First-principles data

compound & symmetry & system & theory & mean linear thermal expansion coefficient at 300 K [10⁻⁶/K] & mean Grüneisen parameter at 300 K & heat capacity at constant pressure at 300 K [J/(mol K)] & entropy at 298.15 K [J/(mol K)] & experimental value \\
\hline
rock salt AgCl & - & at 4 gigapascals & GGA-PBEsol & 16.65 & 1.835 & 49.62 & 89.18 & AgCl (Fm-3m) at ambient pressure: linear thermal expansion coefficient 31 10⁻⁶/K (300 K), Grüneisen parameter 2.12 (expansion), heat capacity 50.8 J/(mol K) (273 K); AgCl (chlorargyrite, Fm-3m) at ambient pressure: standard entropy 96.2 J/(mol K) (298.15 K) \\
BaCaS$_2$ & P4/mmm & - & PET-OMAD-S (machine-learned potential) & 21.36 & 2.306 & 99.44 & 151.40 & - \\